{"formula": "C7H9Cl4Hg2NO(100) surface", "sg": "P-1", "case": "top layer H2Cl, then CCl, H, C, C, N and Hg2C3H3, from the bulk band edges", "xc": "r2SCAN+rVV10", "CBM depth below vacuum [eV]": 4.0}
{"formula": "ferroelectric tin thiohypodiphosphate", "case": "electrons in the conduction band", "xc": "r2SCAN with spin–orbit coupling", "S at carrier concentration 1e+18 cm⁻³ and T = 900 K [μV/K]": -666, "S at carrier concentration 1e+19 cm⁻³ and T = 900 K [μV/K]": -468, "S at carrier concentration 1e+20 cm⁻³ and T = 900 K [μV/K]": -272, "S at carrier concentration 1e+21 cm⁻³ and T = 900 K [μV/K]": -96}
{"formula": "Ba3GeAlSn2", "sg": "Imm2", "case": "-4.5% strain along [100], no Poisson relaxation", "xc": "HISS", "density of states within about 0.2 eV of the Fermi energy [states/eV per atom]": 0.463, "strain energy per atom [meV/atom]": 17.58, "tension-positive uniaxial stress [GPa]": -3.871}
{"formula": "Li3CrV2O6", "sg": "C2/m", "xc": "r2SCAN+U+rVV10", "shear modulus G [GPa]": 87, "E-modulus [GPa]": 215}
{"formula": "ScZr3Co4", "sg": "Pmmm", "xc": "DFT (r2SCAN)", "remark": "metallic, and in good metals electrons carry most of the heat", "B/G": 1.80, "compressional wave velocity [km/s]": 5.60, "shear wave velocity [km/s]": 3.16, "vm [km/s]": 3.52, "Debye temperature [K]": 413, "κL,min [W/mK]": 1.0}
{"formula": "Sr2CdAuZn4", "sg": "Pm", "xc": "DFT (r2SCAN)", "density of states within about 0.2 eV of the Fermi energy [states/eV per atom]": 0.527}
{"formula": "ZnMoF6", "sg": "P-31c", "xc": "r2SCAN+U", "net magnetic moment μ [μB/atom]": 0.0}
{"formula": "CaMgBi", "sg": "I4/mmm", "case": "(100) surface, 4.5 Å film", "xc": "DFT (r2SCAN)", "computed energy band gap [eV]": 0.4}
{"formula": "SrNdPd2As2", "sg": "Imm2", "xc": "MACE-MPA-0 (machine-learned potential)", "shear modulus (VRH average) [GPa]": 31.49, "Hill-averaged Young's modulus [GPa]": 82.99, "Voigt-Reuss-Hill Poisson ratio ν_VRH": 0.318, "longitudinal acoustic velocity (polycrystalline average) [km/s]": 4.023, "polycrystalline shear wave velocity [km/s]": 2.080, "elastic Debye temperature θD [K]": 245.2}
{"formula": "MgRh2", "sg": "P63/mmc", "xc": "DFT (r2SCAN)", "distance between nearest rhodium atoms [Å]": 2.48, "dNN(Mg–Rh) [Å]": 2.96}
{"formula": "Fe8Cu", "sg": "I4/mmm", "xc": "DFT (r2SCAN)", "distance between nearest iron atoms [Å]": 2.46, "dNN(Fe–Cu) [Å]": 2.50}
{"formula": "SrCuS2", "sg": "P4/nmm", "xc": "DFT (r2SCAN)", "density of states at the Fermi level [per eV per atom]": 0.31}